Computed values

Compound & Symmetry & Method & Remark & Result \\
\hline
delta-Pd$_2$Al$_3$ & P$\bar{3}$m1 & PET-OMAD-S (machine-learned potential) & - & volume of the unit cell 78.85 Å³; number of atoms in the cell 5 \\
rock-salt MgSe & - & DFT (PBE) & - & unit cell volume (8 atoms) 166.7 Å³ \\
TiNbRu$_2$ & P4/mmm & DFT-LDA & - & volume of the conventional unit cell (4 atoms) 58.19 Å³; volume per atom 14.55 Å³ \\
K$_2$TeF$_2$Cl$_4$ & I4/mmm & TPSS & - & unit cell volume (Z = 2) 509.3 Å³ \\
L21 TaCo$_2$Al & - & DFT-LDA & doubtful & conventional cell volume (Z = 4) 198.2 Å³ \\
PtFeCo6 & Fm-3m & DFT (PBEsol) & - & unit cell volume 358.5 Å³; number of atoms in the cell 32 \\
InSb & Cmcm & r²SCAN-L & - & volume of the conventional unit cell (24 atoms) 696.6 Å³ \\
BiAsI2Br4 & P-1 & r²SCAN+D4 & - & unit cell volume 586.7 Å³; number of atoms in the cell 16 \\
CsRbAu$_2$Cl$_2$F$_4$ & Cm & r2SCAN meta-GGA & - & unit cell volume 513.0 Å³; number of formula units Z 2 \\
YHfIrZn & F$\bar{4}$3m & r²SCAN-L & - & unit-cell volume 308.1 Å³; number of formula units Z 4; volume per atom 19.25 Å³ \\
Rb$_2$NaInI$_3$Cl & Pm & PET-MAD-S 1.6 (machine-learned potential) & - & unit cell volume (8 atoms) 325.9 Å³ \\
GeSi$_3$ & P2/m & GFN1-xTB (tight binding) & - & unit-cell volume 180.5 Å³; number of formula units Z 2; volume per atom 22.56 Å³ \\